Calculated properties

DFT-r2SCAN predicts that hexagonal SrCaCu<sub>4</sub>Al<sub>6</sub> (space group P6/mmm) has a conventional cell volume of 208.9 Å³ and a number of atoms in the cell of 12. DFT-PBE predicts that D019 WCo3 (space group P63/mmc) has a conventional cell volume of 92.56 Å³, a number of atoms in the cell of 8 and a volume per atom of 11.57 Å³. DFT-r2SCAN predicts that CdMg4S2Se3 (space group Imm2) has a conventional cell volume (20 atoms) of 506.0 Å³ and a volume per atom of 25.30 Å³. DFT-HSE06 predicts that monoclinic Au<sub>2</sub>Al<sub>2</sub>SSe<sub>3</sub> (space group C2) has a conventional cell volume of 380.8 Å³ and a number of formula units Z of 2.